formula; space group; theory; distance to the next valence band [eV]
Cs3V5O14; P31m; r2SCAN meta-GGA; 0.01
triclinic HgPSeS2; P-1; r2SCAN+rVV10; 0.29
RbAg2Br2Cl; P21/m; r2SCAN+rVV10; 0.02
orthorhombic Ca2Ga2O5; Ima2; r2SCAN meta-GGA; 0.38
rhombohedral NbHSe2; R3m; r2SCAN+rVV10; 0.69
cubic Ca3LaSb3; P2_13; r2SCAN+rVV10; 0.00
monoclinic C12H9BrO; Cc; r2SCAN+rVV10; 0.00
C10H16Cl5Cu3N4Se2; C2/c; r2SCAN+rVV10; 0.00
orthorhombic Li3At2Cl; Imm2; r2SCAN+rVV10; 0.40
tetragonal ordered GaSb0.5P0.5; P-4m2; r2SCAN+rVV10; 0.00
trigonal Ba3MgRe2N6; P-3m1; r2SCAN meta-GGA; 0.60
orthorhombic ordered Cs0.5K0.5Au; Amm2; r2SCAN meta-GGA; 2.42
Cs2GeF4; P21/m; r2SCAN meta-GGA; 0.00
monoclinic BaPt(PO4)2; C2/m; r2SCAN meta-GGA; 0.67
rhombohedral Li4PrEr3Te8; R-3m; r2SCAN+rVV10; 0.00
monoclinic RbNa3Au2Sb2; Pm; r2SCAN+rVV10; 0.03